At the r2SCAN level, SnPtCeH₂ (P6₃/mmc) shows a unit cell volume (Z = 2) of 156.0 Å³.